{"formula": "BiLaCaBaO6", "sg": "P-1", "xc": "r2SCAN", "bulk over shear modulus": 2.61, "longitudinal sound speed [km/s]": 5.22, "transverse sound speed [km/s]": 2.62, "mean sound speed [km/s]": 2.94, "Debye temperature [K]": 348, "minimum lattice thermal conductivity [W/(m K)]": 0.92}
{"formula": "MnScP", "sg": "P-62m", "xc": "r2SCAN", "remark": "metallic, and in good metals electrons carry most of the heat", "bulk over shear modulus": 1.34, "longitudinal sound speed [km/s]": 6.98, "transverse sound speed [km/s]": 4.27, "mean sound speed [km/s]": 4.71, "Debye temperature [K]": 564, "minimum lattice thermal conductivity [W/(m K)]": 1.4}
{"formula": "InZn3Sr4", "sg": "Pmm2", "xc": "r2SCAN", "remark": "metallic, and in good metals electrons carry most of the heat", "bulk over shear modulus": 2.45, "longitudinal sound speed [km/s]": 3.13, "transverse sound speed [km/s]": 1.61, "mean sound speed [km/s]": 1.80, "Debye temperature [K]": 168, "minimum lattice thermal conductivity [W/(m K)]": 0.35}
{"formula": "Eu2CuO4", "sg": "I4/mmm", "xc": "r2SCAN", "bulk over shear modulus": 2.07, "longitudinal sound speed [km/s]": 5.54, "transverse sound speed [km/s]": 3.01, "mean sound speed [km/s]": 3.35, "Debye temperature [K]": 426, "minimum lattice thermal conductivity [W/(m K)]": 1.2, "experiment": "Debye temperature 172 K (T', ceramic, for Eu, Eu site only, not whole lattice; sintered 1000 C, Mössbauer line area)"}
{"formula": "PdSnAs", "sg": "P21/c", "xc": "r2SCAN", "remark": "metallic, and in good metals electrons carry most of the heat", "bulk over shear modulus": 2.48, "longitudinal sound speed [km/s]": 4.32, "transverse sound speed [km/s]": 2.21, "mean sound speed [km/s]": 2.48, "Debye temperature [K]": 270, "minimum lattice thermal conductivity [W/(m K)]": 0.65}
{"formula": "MgAgPO4", "sg": "I-4", "xc": "r2SCAN", "bulk over shear modulus": 3.86, "longitudinal sound speed [km/s]": 5.17, "transverse sound speed [km/s]": 2.27, "mean sound speed [km/s]": 2.56, "Debye temperature [K]": 313, "minimum lattice thermal conductivity [W/(m K)]": 0.91}
{"formula": "In4HgAs4Se", "sg": "R3m", "xc": "r2SCAN+rVV10", "bulk over shear modulus": 2.33, "longitudinal sound speed [km/s]": 3.88, "transverse sound speed [km/s]": 2.03, "mean sound speed [km/s]": 2.27, "Debye temperature [K]": 222, "minimum lattice thermal conductivity [W/(m K)]": 0.48}
{"formula": "tau-boride Ni21Tm2B6", "xc": "r2SCAN", "remark": "metallic, and in good metals electrons carry most of the heat", "bulk over shear modulus": 2.55, "longitudinal sound speed [km/s]": 6.04, "transverse sound speed [km/s]": 3.06, "mean sound speed [km/s]": 3.43, "Debye temperature [K]": 473, "minimum lattice thermal conductivity [W/(m K)]": 1.4}